SrRh2Ge2 (I4/mmm) | DFT (PBE) | density 7.49 g/cm³ | energy above competing phases -258 meV/atom | cohesive energy 4.89 eV/atom | states at Fermi level 0.30 per eV per atom